Calculated properties

r2SCAN gives Y2Co2Al (Immm, orthorhombic) a unit cell volume (Z = 2) of 191.2 Å³. PBE0 predicts that Er2W3O12 (Ia-3d) has a unit cell volume (Z = 8) of 2588 Å³. r²SCAN+rVV10 predicts that Sr4Sn2Bi5 (P2/m, monoclinic) has a cell volume V of 377.4 Å³ and a number of atoms in the cell of 11. PBEsol predicts that Cs3PoF (Pm-3m, cubic) has a unit cell volume of 196.6 Å³ and a number of atoms in the cell of 5. PBE+D3(BJ) predicts that NbW2MoS8 (P3m1, trigonal) has a unit cell volume of 211.6 Å³ and a number of atoms in the cell of 12. rigid-ion Morse (force field) gives MgSi2O5 (Cmcm) (remark: doubtful: it relaxed to a cell whose proportions differ from the given one's by over 8%) a unit-cell volume of 322.0 Å³ and a number of formula units Z of 4. r²SCAN+D3(BJ) predicts that SnCl3Br (Pmn21) has a unit cell volume (Z = 2) of 329.1 Å³ and a volume per atom of 32.91 Å³. r2SCAN gives Ca2PbSnO6 (P2_1/c, monoclinic) a unit-cell volume of 260.3 Å³ and a number of atoms in the cell of 20.